DFT results

crystal & space group & method & Tc (iso. Eliashberg, r2SCAN) [K] \\
\hline
BaPd2Ra7Te2 & P-3m1 & isotropic Eliashberg theory in r2SCAN & 0.0 \\